Computed values

NaOH (P4/nmm) was studied in MACE-MPA-0 (machine-learned potential), where its volume of the conventional unit cell equals 95.78 Å³, its number of formula units Z equals 2 and its volume per atom equals 15.96 Å³.

Within GGA-PBE, Mg2Al3InS8 (R-3m) is found to have a volume of the conventional unit cell (hexagonal axes) of 845.1 Å³, a number of atoms in the cell of 42 and a volume per atom of 20.12 Å³.

Au2AgPd5In2 (Pm) was studied in GGA-PBE, where its volume of the conventional unit cell equals 175.2 Å³ and its number of formula units Z equals 1.

Within DFT-LDA, MnCoPtPd (Pmmm) is found to have a volume of the conventional unit cell (4 atoms) of 50.83 Å³ and a volume per atom of 12.71 Å³.